DFT results

Q: What does r²SCAN give for AlNi6Fe in P4/mmm?
A: The net moment is 6.34 μB/formula unit.